Simulation summary

Compound; Space group; Functional; Intensity reflection coefficient at 450 nm [%]; Intensity reflection coefficient at 550 nm [%]; Intensity reflection coefficient at 633 nm [%]; Intensity reflection coefficient at 650 nm [%]
tetragonal ScZr₂ZnN; P4/mmm; r²SCAN; 56; 50; 49; 48
orthorhombic ScMg₆Zn₆; Immm; r²SCAN; 76; 74; 74; 74
tetragonal HfNbSn; P4/nmm; r²SCAN; 53; 52; 50; 51
hexagonal Mg₃Zn₄; P6₃/m; r²SCAN; 85; 85; 85; 85
Zr5Ge2; C2/c; r²SCAN; 49; 50; 51; 51
rhombohedral Zr₇PS₁₂; R-3; r²SCAN; 38; 37; 33; 33
tetragonal CaCr₂P₂; I4/mmm; r²SCAN; 35; 41; 40; 40
rhombohedral BaMgPdAg; R3m; r²SCAN; 49; 56; 62; 63
monoclinic MgPd₃As; C2/m; r²SCAN; 55; 58; 62; 62
orthorhombic ScCoIr₂B₂; Cmmm; r²SCAN; 49; 53; 52; 53
LaNiGa; P21/c; r²SCAN; 51; 51; 52; 52
trigonal Rb₂K₆Au₂O; P-31m; r²SCAN; 4; 22; 39; 44
tetragonal Hf₄AlP; I422; r²SCAN; 47; 49; 49; 49
1T'-TaTe2; C2/m; r2SCAN+rVV10; 36; 39; 42; 41
orthorhombic Hf₃Ir₂Si₃; Cmcm; r²SCAN; 46; 45; 47; 47
tetragonal ordered Sr₀.₈Ca₀.₂Mg; P4/mmm; r²SCAN; 58; 61; 55; 54